Computed values

LaNiIn2 (Cmcm) was studied in r²SCAN, where its bulk modulus equals 72 GPa.
Within HSE, FeGeOSe (Pca21) is found to have a theoretical minimum vertical gap between the valence and conduction bands of 2.33 eV.
Au6InSn (Fm-3m) was studied in GGA-PBEsol, where its wavenumber of the lowest-lying optical phonon at the Brillouin zone centre (negative if imaginary) equals 34.43 cm⁻¹.
Holes in Ba2Mg2P3 (C2/m) was studied in r²SCAN with spin–orbit coupling (remark: The undoped crystal's own electrons and holes change the coefficient by 10 μV/K or more up to 10¹⁸ per cm³ at 600 K and up to 10¹⁹ at 900 K, and the second set's often at heavier doping and lower temperature too. Those values, of which some even have their sign reversed, hang on the gap, and on giving electrons and holes the same relaxation time. r2SCAN usually makes a gap too narrow. HSE06 gives these bands a gap of 0.94 eV), where its S (900 K, doping 1e+18 cm⁻³) equals -90 μV K⁻¹, its S (900 K, doping 1e+19 cm⁻³) equals 206 μV K⁻¹, its S (900 K, doping 1e+20 cm⁻³) equals 237 μV K⁻¹ and its S (900 K, doping 1e+21 cm⁻³) equals 49 μV K⁻¹.
Co incorporated on the Cr sublattice in CrPt2Pd (P4/mmm) (1-in-8 replacement) was studied in HSE, where its D(E) averaged from about 0.4 eV below to about 0.4 eV above EF equals 0.657 states/eV per atom, its near-EF spin polarization equals 41.41 %, its total spin moment ms of the cell equals 21.15 μ_B and its maximum local spin moment equals 3.528 μ_B.
Within r²SCAN+U, CoAl4B2O10 (P21/c) is found to have an elastic tensor component C46 of -8.5 GPa.
Rh4IrCu (C2/m) was studied in r²SCAN, where its saturation magnetization equals 0.028 T and its spin polarization ratio at the Fermi level equals 1 %.
the SrIn2Se4(010) surface (Fddd) (a half-occupied layer of Sr termination above Se, In2Se2, Se, Sr and Se) was studied in r²SCAN+rVV10, where its averaged surface energy E_surf equals 0.55 J/m2, its energy of filled surface states above the top of the valence band equals 0.44 eV and its tensile surface stress averaged over both faces and all in-plane directions equals -0.2 N/m.